Q: What does r2SCAN+rVV10 give for the (010) surface plane of SmBr3 (samarium tribromide) in Cmcm (outermost layer Br, subsurface 2 Br, from the bulk band edges) (remark: 4f levels left out)?
A: The E_vac − E_CBM is 4.04 eV.

Task: estimate the r²SCAN result for the (100) surface plane of half-Heusler BiNiDy (outermost layer Ni, subsurface DyBi, from the bulk band edges) (remark: 4f levels left out).
Answer: E_vac − E_CBM 3.43 eV

Task: estimate the r2SCAN+U result for the (01-12) surface plane of CoLa2Ba2Te2O12 in R-3 (outermost layer LaO, subsurface O, from the bulk band edges).
Answer: E_vac − E_CBM 1.84 eV

Task: estimate the HSE result for the (100) surface of HgP2 in Pna21 (ending in Hg over P, from the bulk band edges).
Answer: E_vac − E_CBM 3.22 eV

Q: What does r2SCAN+rVV10 give for the (100) surface plane of ordered Mg0.4Cd0.6Se in I-4m2 (outermost layer Mg2Cd3Se5, subsurface Mg2Cd3Se5, from the bulk band edges)?
A: The E_vac − E_CBM is 4.44 eV.

Q: What does HSE give for the (112) surface plane of ordered Sr0.8Ca0.2Te in I4/mmm (outermost layer SrTe, subsurface SrTe and CaTe, from the bulk band edges)?
A: The E_vac − E_CBM is 2.48 eV.

Task: estimate the HISS result for the (100) surface plane of CdCsAs in P4/nmm (6.9 Å thick).
Answer: E_vac − E_CBM 2.43 eV

Task: estimate the HSE result for the (101) surface of Dy2Be2GeO7 in P-421m (ending in Dy over O, from the bulk band edges) (remark: 4f levels left out).
Answer: E_vac − E_CBM 1.18 eV

Q: What does PBEsol+D3(BJ) give for a film, in (100) orientation, of ordered Hg0.5Zn0.5Se (film thickness ca. 11 Å, Miller–Bravais indices {10-10} in the hexagonal parent, Te substitution at the outermost Se positions)?
A: The E_vac − E_CBM is 4.13 eV.

Q: What does HSE give for the (001) surface plane of ordered InAs0.75P0.25 in Pmm2 (outermost layer a half-occupied layer of In, subsurface 2 As, from the bulk band edges)?
A: The E_vac − E_CBM is 4.22 eV.

Q: What does HSE give for the (101) surface plane of ordered Ba0.2Sr0.8O in C2/m (outermost layer BaSr4O5, subsurface BaSr4O5, from the bulk band edges)?
A: The E_vac − E_CBM is 0.10 eV.

Q: What does TM give for the (010) surface plane of Cd4MgSeTe4 in Cm (4.5 Å thick)?
A: The E_vac − E_CBM is 3.33 eV.

Q: What does r2SCAN+rVV10 give for the (0001) surface of Bi4In2S9 in P-3c1 (ending in Bi over 3 S and In, from the bulk band edges)?
A: The E_vac − E_CBM is 3.78 eV.

Q: What does r2SCAN+rVV10 give for the (011) surface of C24H28B2CaN16O2 in P-1 (ending in H (out of C2H2N) over CHN (out of C3H3N), half a plane of C2N2, C2H2 (out of C3H3N), H, H, C2H2, C2HN (out of C2H2N) and N, from the bulk band edges)?
A: The E_vac − E_CBM is 1.99 eV.

Task: estimate the r²SCAN result for the (101) surface plane of itsiite (CaBa2Si4B2O14) (outermost layer SiO, subsurface O, from the bulk band edges).
Answer: E_vac − E_CBM 0.68 eV

Task: estimate the HSE result for the (210) surface plane of ullmannite-type IrSbSe (outermost layer Sb, subsurface Ir, from the bulk band edges).
Answer: E_vac − E_CBM 3.76 eV

Q: What does HSE give for the (100) surface plane of GaAg2BO4 in I-4 (12.1 Å thick)?
A: The E_vac − E_CBM is 3.88 eV.

Q: What does r²SCAN give for the (010) surface of CuHgInTe3 in Cm (8.9 Å film)?
A: The E_vac − E_CBM is 3.92 eV.

Task: estimate the r²SCAN result for the (100) surface of BaSr3Ti4O12 in I4mm (ending in half a plane of Ti4O8 over BaSr3O4, from the bulk band edges).
Answer: E_vac − E_CBM 3.59 eV

Q: What does r2SCAN+rVV10 give for the (001) surface plane of PtGeSeS2 in C2/m (outermost layer S, subsurface Ge, from the bulk band edges)?
A: The E_vac − E_CBM is 4.71 eV.

Q: What does HSE give for the (110) surface plane of BeCdS2 in I-42d (outermost layer S, subsurface CdBe, from the bulk band edges)?
A: The E_vac − E_CBM is 3.22 eV.

Task: estimate the HSE result for the (001) surface plane of GaAgGeSe4 in I-4 (outermost layer 2 Se, subsurface AgGa, from the bulk band edges).
Answer: E_vac − E_CBM 4.08 eV

Q: What does sX-LDA give for a sheet of SnAt2 (two layers, turned 180°, At over At)?
A: The E_vac − E_CBM is 4.17 eV.

Q: What does GGA-PBEsol give for the (100) surface plane of Al2GaAs3 in Pmn21 (8.0 Å thick)?
A: The E_vac − E_CBM is 4.26 eV.

Q: What does r²SCAN give for the (001) surface plane of Cu4Gd4Rb2S9 in C2/m (outermost layer S, subsurface Gd, from the bulk band edges)?
A: The E_vac − E_CBM is 3.15 eV.

Q: What does HSE give for the (101) surface plane of hetaerolite (zinc manganese oxide) (outermost layer a half-occupied layer of Mn, subsurface Zn, from the bulk band edges)?
A: The E_vac − E_CBM is 2.04 eV.

Task: estimate the r2SCAN+rVV10 result for the (01-18) surface plane of ordered Mg0.5Hg0.5Se in R3m (outermost layer MgHgSe2, subsurface MgHgSe2, from the bulk band edges).
Answer: E_vac − E_CBM 5.22 eV

Task: estimate the r²SCAN result for the (010) surface plane of V4CuO11 in Cm (outermost layer V4CuO11, subsurface V4CuO11, from the bulk band edges).
Answer: E_vac − E_CBM 6.70 eV

Task: estimate the r²SCAN result for the (111) surface plane of SnZr3O8 in P-43m (outermost layer 3 O, subsurface O, from the bulk band edges).
Answer: E_vac − E_CBM 2.64 eV

Q: What does GGA-PBEsol give for the (100) surface plane of Zn2HgS2Te in Imm2 (8.0 Å thick)?
A: The E_vac − E_CBM is 3.97 eV.

Q: What does r2SCAN+U give for the (100) surface plane of CrScF6 in Fm-3m (outermost layer F, subsurface ScCrF4, from the bulk band edges)?
A: The E_vac − E_CBM is 5.20 eV.

Task: estimate the HSE result for the (100) surface of Pb3SI3Br in P21/m (ending in I over I and Pb, from the bulk band edges).
Answer: E_vac − E_CBM 4.00 eV